rhombohedral PaOSeI (space group R3m, rhombohedral) by r2SCAN+rVV10 -> electrons per atom (filled shells, Se 4p) 4.2, band centre from the valence band top (filled shells, Se 4p) -1.86 eV, electrons per atom (filled shells, I 5p) 5.0, band centre from the valence band top (filled shells, I 5p) -2.19 eV
F-43m ZrCoBi (110)/Fd-3m Si (110) stack by r2SCAN+rVV10 with HSE06 band edges -> valence offset (film less substrate) -0.347 eV, conduction offset (film less substrate) -0.167 eV